Computed values

Within r²SCAN, Zn$_{2}$Rh$_{4}$MgSi in #123 is found to have a V$_{zz}$ at the Si nucleus of 0.23 ×10²¹ V/m² and an electric field gradient asymmetry η at the silicon nucleus of 0.00. MoH$_{3}$F$_{3}$ in #160 (at a pressure of 12 GPa) was studied in MACE-MPA-0+D3(BJ) (machine-learned potential), where its mean atomic volume equals 7.6 Å3/atom. Within MACE-MPA-0+D3(BJ) (machine-learned potential), NbY$_{3}$O$_{7}$ in #62 is found to have a G$_{VRH}$ of 69.60 GPa, a Young's modulus (Voigt–Reuss–Hill average) of 177.8 GPa, a ν$_{H}$ of 0.277, an isotropic aggregate V$_{P}$ of 6.526 km s⁻¹, a speed of sound (shear waves, polycrystal) of 3.622 km s⁻¹ and a Debye temperature from elastic wave velocities of 505.4 K. Experimentally, NbY3O7 (Fm-3m) has a Young's modulus of 236 GPa. Within r2SCAN+U, Cu$_{3}$Sc$_{2}$Se$_{6}$O$_{18}$ in #14 is found to have a NN Se–O separation of 1.67 Å, a NN Cu–O separation of 1.92 Å and a NN Sc–O separation of 2.05 Å. TlBiSTe in R3m was studied in GGA-PBEsol, where its mean atomic volume equals 29.8 Å3/atom. Bismuth substituting for scandium (BiSc) (next to 3 Ge, 10 Sc and 2 Te) in Sc$_{10}$Ge$_{3}$Te$_{3}$ in #189 (1 of 20 replaced) was studied in rMS-RPBEl, where its density of states within about 0.4 eV of the Fermi energy equals 0.771 states/eV per atom. Within HSE, the ordered GaSb$_{0.75}$As$_{0.25}$(210) surface in #215 (Ga termination above SbAs, from the bulk band edges) is found to have a surface ionization potential (IP) of 4.69 eV. Within r²SCAN, RbSbSO$_{4}$F$_{2}$ in #33 is found to have a static k value of 11.1. Within r²SCAN, orthorhombic GaScSr$_{2}$O$_{5}$ is found to have a one-dimensional r.m.s. amplitude of vibration of strontium atoms at 298 K of 0.085 Å, a one-dimensional r.m.s. amplitude of vibration of scandium atoms at 298 K of 0.070 Å, a one-dimensional r.m.s. amplitude of vibration of gallium atoms at 298 K of 0.069 Å and a one-dimensional r.m.s. amplitude of vibration of oxygen atoms at 298 K of 0.091 Å. Within perturbation theory (r2SCAN), ZnPbP8 in P4/nmm (temperature: 600, bands: hse06, carriers: holes, doping: 19) is found to have an ion-clamped dielectric constant passed to AMSET of 14.6. Within r²SCAN, CuLaSi$_{2}$ in #63 is found to have an interband imaginary permittivity ε″ at 3 eV of 15 and an interband imaginary permittivity ε″ at 5 eV of 9.7. Pt$_{2}$IrB$_{2}$ in #12 was studied in HSE (remark: doubtful: it includes the strain energy of another functional's geometry), where its formation energy from the elements equals -0.27 eV/atom. SnNb$_{2}$Ti in #131 was studied in LDA (remark: doubtful: it includes the strain energy of another functional's geometry), where its formation energy from the elements equals -0.22 eV/atom. Within r²SCAN, In$_{3}$RhSc$_{8}$ in #186 is found to have a CIE L* of 77, a CIELAB a* of 1, a CIELAB yellow-blue coordinate b* of 6 and a C* of 6. Cd$_{2}$RbCs$_{2}$Cl$_{7}$ in #139 was studied in r2SCAN+rVV10, where its NN Cd–Cl separation equals 2.57 Å, its NN Cs–Cl separation equals 3.44 Å and its NN Rb–Cl separation equals 3.59 Å. Cs2SF4Cl2 in I4/m was studied in Hartree-Fock+SOC, where its calculated E$_{g}$ (direct) equals 8.863 eV.